{"compound": "Sn4P5N3", "space_group": "R3, No. 146", "method": "PET-OMat-S (machine-learned potential)", "conventional cell volume (hexagonal axes, 36 atoms) [Å³]": 638.3, "volume per atom [Å³]": 17.73}
{"compound": "Fe2Se3", "space_group": "Cmc21, No. 36", "method": "r²SCAN", "volume of the unit cell [Å³]": 490.6, "number of formula units Z": 4}
{"compound": "Zn3Ni2Ca", "space_group": "P6/mmm, No. 191", "method": "r²SCAN", "conventional cell volume (Z = 3) [Å³]": 276.8}
{"compound": "Pb3Ca", "space_group": "Pm-3m, No. 221", "method": "PBEsol", "unit-cell volume (Z = 1) [Å³]": 114.7}
{"compound": "SrHfO3", "space_group": "Pnma", "method": "vdW-DF2", "unit cell volume [Å³]": 290.4, "number of atoms in the cell": 20}
{"compound": "TlNa2PO4", "space_group": "I-42m, No. 121", "method": "PBEsol", "volume of the unit cell (16 atoms) [Å³]": 231.0}
{"compound": "ZnHf3N", "space_group": "Pm-3m, No. 221", "method": "MS1", "unit cell volume (5 atoms) [Å³]": 82.58}
{"compound": "La4Mn3ZnSi4B12", "space_group": "C222", "method": "r²SCAN", "volume of the unit cell (Z = 2) [Å³]": 654.2}